First-principles data

Boltzmann equation in the hybrid HSE06, with Hg's mass set to 112.4 gives HgGa4As4Se (No. 160) (temperature: 300, mass of: Hg, mass: 112.4) a proportion of lattice thermal conductivity due to interband phonon tunnelling at 300 K (Boltzmann transport, HSE06, modified mass for one element) of 2.27 %, a proportion of heat-carrying phonon scattering due to 4-phonon interactions at 300 K (Peierls-Boltzmann equation, HSE06 hybrid functional, one element assigned a different mass) of 18.5 %, a phonon mean free path at 50% cumulative lattice thermal conductivity at 300 K (BTE, HSE06, one element's mass changed) of 33.0 nm, an a-axis lattice thermal conductivity at 300 K (BTE, HSE06, atomic mass of one element modified) of 7.95 W m⁻¹ K⁻¹, a BTE-calculated LTC along the b axis at 300 K using the HSE06 hybrid functional with one element assigned a different mass of 7.95 W m⁻¹ K⁻¹ and a c-axis lattice thermal conductivity κl at T = 300 K from Boltzmann transport with the HSE06 hybrid functional and a modified mass for one element of 2.80 W m⁻¹ K⁻¹.